Q: What does r2SCAN+rVV10 give for PbWO4I (space group C2/m)?
A: The theoretical VBM–CBM gap is 1.3 eV.